| crystal | symmetry | functional | result |
|---|---|---|---|
| Hf3ZnO | Cmcm, orthorhombic | DFT (r2SCAN) | states at the Fermi level per eV per atom of its element (Hf 5d) 0.73; states at the Fermi level per eV per atom of its element (Zn 3d) 0.033; states at the Fermi level per eV per atom of its element (O 2p) 0.043 |
| Ni15Zn4Sn | P4/mmm | DFT (r2SCAN) | states at the Fermi level per eV per atom of its element (Ni 3d) 0.69; states at the Fermi level per eV per atom of its element (Zn 3d) 0.022; states at the Fermi level per eV per atom of its element (Sn 5s) 0.096; states at the Fermi level per eV per atom of its element (Sn 5p) 0.18 |
| La2SbSe5 | Pbam | r2SCAN+rVV10 | states at the Fermi level per eV per atom of its element (La 5d) 0.047; states at the Fermi level per eV per atom of its element (La 4f) 0.044; states at the Fermi level per eV per atom of its element (Sb 5s) 0.24; states at the Fermi level per eV per atom of its element (Sb 5p) 0.043; states at the Fermi level per eV per atom of its element (Se 4p) 0.33 |
| Y3ZnIn2 | P-3m1 | DFT (r2SCAN) | states at the Fermi level per eV per atom of its element (Y 4d) 0.94; states at the Fermi level per eV per atom of its element (Zn 3d) 0.012; states at the Fermi level per eV per atom of its element (In 5s) 0.035; states at the Fermi level per eV per atom of its element (In 5p) 0.19 |
| Mg6InGa6 | Immm, orthorhombic | DFT (r2SCAN) | states at the Fermi level per eV per atom of its element (In 5s) 0.16; states at the Fermi level per eV per atom of its element (In 5p) 0.44; states at the Fermi level per eV per atom of its element (Ga 4s) 0.12; states at the Fermi level per eV per atom of its element (Ga 4p) 0.40 |
| La2Au4Ge3Sb | P-4m2 | DFT (r2SCAN) | states at the Fermi level per eV per atom of its element (La 5d) 0.60; states at the Fermi level per eV per atom of its element (La 4f) 0.13; states at the Fermi level per eV per atom of its element (Au 5d) 0.12; states at the Fermi level per eV per atom of its element (Ge 4s) 0.037; states at the Fermi level per eV per atom of its element (Ge 4p) 0.47; states at the Fermi level per eV per atom of its element (Sb 5s) 0.086 |
| ZrPd3Zn2 | P4/mmm, tetragonal | DFT (r2SCAN) | states at the Fermi level per eV per atom of its element (Zr 4d) 0.93; states at the Fermi level per eV per atom of its element (Pd 4d) 0.20; states at the Fermi level per eV per atom of its element (Zn 3d) 0.005 |
| YW2Fe10 | Immm, orthorhombic | DFT (r2SCAN) | states at the Fermi level per eV per atom of its element (Y 4d) 0.37; states at the Fermi level per eV per atom of its element (W 5d) 0.58; states at the Fermi level per eV per atom of its element (Fe 3d) 0.38 |
| ScCu2Al2 | I4/mmm | DFT (r2SCAN) | states at the Fermi level per eV per atom of its element (Sc 3d) 0.98; states at the Fermi level per eV per atom of its element (Cu 3d) 0.11; states at the Fermi level per eV per atom of its element (Al 3p) 0.38 |
| Ca2Co2RhIr2B4 | Fmmm, orthorhombic | DFT (r2SCAN) | states at the Fermi level per eV per atom of its element (Ca 3d) 0.19; states at the Fermi level per eV per atom of its element (Co 3d) 0.72; states at the Fermi level per eV per atom of its element (Rh 4d) 0.23; states at the Fermi level per eV per atom of its element (Ir 5d) 0.31; states at the Fermi level per eV per atom of its element (B 2p) 0.33 |
| Sr3Pd4Ga2 | C2/m, monoclinic | DFT (r2SCAN) | states at the Fermi level per eV per atom of its element (Sr 4d) 0.37; states at the Fermi level per eV per atom of its element (Pd 4d) 0.20; states at the Fermi level per eV per atom of its element (Ga 4s) 0.067; states at the Fermi level per eV per atom of its element (Ga 4p) 0.71 |
| Hf2Mo3Si4 | P21/c, monoclinic | DFT (r2SCAN) | states at the Fermi level per eV per atom of its element (Hf 5d) 0.54; states at the Fermi level per eV per atom of its element (Mo 4d) 1.13; states at the Fermi level per eV per atom of its element (Si 3p) 0.12 |